Calculated properties

When ordered HfSe1.5S0.5 (No. 31) is calculated with r2SCAN+rVV10, the vertical distance between the top and bottom atoms of a layer is 3.16 Å, the strain ε of the layer when freed from the bulk is 0.0 %, the interlayer d-spacing of the bulk is 6.23 Å and the min. interlayer contact length is 3.75 Å. We ran r2SCAN+rVV10 on C4H10N4Na2O7 (P-1) and found that its vertical distance between the top and bottom atoms of a layer is 11.36 Å, its interlayer d-spacing of the bulk is 9.25 Å and its min. interlayer contact length is 2.07 Å. When FrCoP (No. 12) is calculated with r2SCAN+rVV10, the vertical distance between the top and bottom atoms of a layer is 6.16 Å, the interlayer d-spacing of the bulk is 11.45 Å and the min. interlayer contact length is 5.20 Å. We ran r2SCAN+rVV10 on Fe3GeTe2 (P63/mmc) and found that its vertical distance between the top and bottom atoms of a layer is 5.22 Å, its strain ε of the layer when freed from the bulk is 0.0 %, its interlayer d-spacing of the bulk is 8.28 Å and its min. interlayer contact length is 3.85 Å. When Ti5P2Te4 (No. 166) is calculated with r2SCAN+rVV10, the vertical distance between the top and bottom atoms of a layer is 16.13 Å, the strain ε of the layer when freed from the bulk is -0.2 %, the interlayer d-spacing of the bulk is 19.50 Å and the min. interlayer contact length is 4.01 Å. When ordered InSe0.5S0.5 (No. 156) is calculated with r2SCAN+rVV10, the vertical distance between the top and bottom atoms of a layer is 5.19 Å, the strain ε of the layer when freed from the bulk is 0.2 %, the interlayer d-spacing of the bulk is 9.24 Å and the min. interlayer contact length is 4.06 Å. When GaAlSeS (No. 156) is calculated with r2SCAN+rVV10, the vertical distance between the top and bottom atoms of a layer is 4.67 Å, the strain ε of the layer when freed from the bulk is -0.2 %, the interlayer d-spacing of the bulk is 7.95 Å and the min. interlayer contact length is 3.91 Å.